{"formula": "RhVS3", "sg": "Pnma", "xc": "r2SCAN+rVV10", "volume of the unit cell (Z = 4) [Å³]": 322.4}
{"formula": "TmScCr4Si4", "sg": "P4/mmm", "xc": "r2SCAN", "volume of the unit cell (Z = 1) [Å³]": 160.8}
{"formula": "ordered In0.5GaAl0.5NP", "sg": "No. 6", "xc": "r2SCAN+SOC", "volume of the conventional unit cell (8 atoms) [Å³]": 131.0}
{"formula": "Al5N3P2", "sg": "No. 139", "xc": "SOGGA", "volume of the conventional unit cell [Å³]": 234.5, "number of formula units Z": 2}
{"formula": "Fe2AlS2", "sg": "I4/mmm", "xc": "r2SCAN", "unit cell volume [Å³]": 160.8, "number of atoms in the cell": 10}
{"formula": "Fe4BSb2", "sg": "No. 140", "xc": "r2SCAN", "volume of the unit cell (28 atoms) [Å³]": 402.9, "volume per atom [Å³]": 14.39}
{"formula": "OsO4", "sg": "C2/c", "xc": "MS2", "cell volume V (20 atoms) [Å³]": 348.0}
{"formula": "Ti5Pt3", "sg": "No. 65", "xc": "MACE-MPA-0 (machine-learned potential)", "cell volume (Z = 2) [Å³]": 254.7, "volume per atom [Å³]": 15.92}
{"formula": "HgZnTe2", "sg": "No. 160", "xc": "r2SCAN+D3(BJ)-ATM", "cell volume V (hexagonal axes) [Å³]": 755.9, "number of formula units Z": 6, "volume per atom [Å³]": 31.49}
{"formula": "ZrNH", "sg": "No. 62", "xc": "r2SCAN", "cell volume V [Å³]": 110.4, "number of formula units Z": 4}
{"formula": "C8H8O2Te2", "sg": "P-1", "xc": "HSE06+D3", "volume of the unit cell (Z = 1) [Å³]": 247.9}
{"formula": "antiperovskite Gd3AlC", "xc": "r2SCAN", "cell volume [Å³]": 120.9, "number of atoms in the cell": 5}